Computed values

With r2SCAN+SOC, we obtain for RuSn<sub>3</sub>Pb<sub>5</sub> in #38 (remark: doubtful: the cell and its end members may not have kept one structure) a ΔE<sub>mix</sub> vs. P-62m RuSn<sub>8</sub> and P-62m RuPb<sub>8</sub> of 22.87 meV atom⁻¹.